DFT results

| Compound | Symmetry | Theory | Remark | Result |
|---|---|---|---|---|
| KHf2V3O12 | R-3c, #167 | r2SCAN meta-GGA | - | magnetic moment per formula unit 0.00 μB |
| CsCuCl3 | P6122, #178 | r²SCAN+rVV10 | the magnetic order is undecided | total magnetic moment per formula unit 1.0 μB |
| MgOsO4 | Cmmm, #65 | r2SCAN meta-GGA | - | net magnetic moment 0.00 μB/formula unit |
| NaAlPo2 | I4/mcm, #140 | r²SCAN+rVV10 | - | total magnetic moment 0.00 μB/formula unit |
| BaCo2Sb2 | I4/mmm, #139 | r²SCAN+rVV10 | - | total magnetic moment 2.07 μB/formula unit |
| HfTiN2 | I41/amd, #141 | r2SCAN meta-GGA | - | net magnetic moment 0.00 μB per formula unit |
| RaHf2N3 | P-3m1, #164 | r2SCAN meta-GGA | - | total magnetic moment per formula unit 0.00 μB |
| LiYScIr | F-43m | r2SCAN meta-GGA | - | net moment 0.00 μB/formula unit |